Computed values

La3Mg3IrPd2 (space group P-62m) / r²SCAN / cell volume V 212.8 Å³ / number of formula units Z 1
Sr10Bi4O3 (space group #139) / r2SCAN+rVV10 / conventional cell volume 984.6 Å³ / number of formula units Z 2 / volume per atom 28.96 Å³